Calculated properties

r2SCAN with HSE06 band edges predicts that BaSr₂O₃ (space group Immm) (remark: only lower bounds) has a p type limit above valence band of 0.06 eV and a n type limit below conduction band of -0.37 eV.

r2SCAN with HSE06 band edges predicts that bridgmanite (MgSiO3) (space group Pnma) has a p type limit above valence band of 1.27 eV and a n type limit below conduction band of 2.98 eV.

r2SCAN with HSE06 band edges predicts that InAl3As4 (space group P-43m) has a p type limit above valence band of -0.26 eV and a n type limit below conduction band of -0.09 eV.

r2SCAN+rVV10 with HSE06 band edges gives HfS3 (space group P21/m) a p type limit above valence band of -0.38 eV and a n type limit below conduction band of -0.57 eV.

r2SCAN with HSE06 band edges gives Sr₆CaZr(BO₃)₆ (space group R3̄) a p type limit above valence band of 1.81 eV and a n type limit below conduction band of 1.64 eV.

r2SCAN with HSE06 band edges predicts that Al₂CS (space group P4̄m2) has a p type limit above valence band of 1.28 eV and a n type limit below conduction band of -1.78 eV.

r2SCAN with HSE06 band edges gives M-type lutetium orthotantalate (space group C2/c) (remark: only lower bounds) a p type limit above valence band of 1.28 eV and a n type limit below conduction band of 0.57 eV.

r2SCAN+rVV10 with HSE06 band edges gives KCu₂NbSe₄ (space group Ama2) (remark: only lower bounds) a p type limit above valence band of -0.26 eV and a n type limit below conduction band of 0.50 eV.

r2SCAN with HSE06 band edges predicts that Sr₇Hf(BO₃)₆ (space group R3̄) has a p type limit above valence band of 1.83 eV.

r2SCAN+rVV10 with HSE06 band edges gives TlCuThSe₃ (space group Cmcm) (remark: only lower bounds) a p type limit above valence band of 0.06 eV and a n type limit below conduction band of 0.80 eV.

r2SCAN with HSE06 band edges predicts that tribarium diarsenate (space group R3̄m) has a p type limit above valence band of 1.38 eV and a n type limit below conduction band of 1.45 eV.

r2SCAN with HSE06 band edges predicts that beta-cadmium diphosphide (space group P4₃2₁2) has a p type limit above valence band of -0.33 eV and a n type limit below conduction band of 0.00 eV.

r2SCAN+rVV10 with HSE06 band edges predicts that hexagonal antiperovskite Ba₃SbN has a p type limit above valence band of 0.20 eV and a n type limit below conduction band of -0.39 eV.

r2SCAN with HSE06 band edges predicts that Nd₁₀S₁₉ (space group P4₂/n) has a p type limit above valence band of -0.10 eV and a n type limit below conduction band of -0.22 eV.